Computed values

## monoclinic SnGe$_{2}$Se$_{3}$ [Cm]
DFT-PBEsol results
unit cell volume: 293.3 Å³
number of atoms in the cell: 12

## cubic LiAu$_{2}$Si [Fm$\bar{3}$m]
DFT-HSE06 results
volume of the conventional unit cell: 241.2 Å³
number of atoms in the cell: 16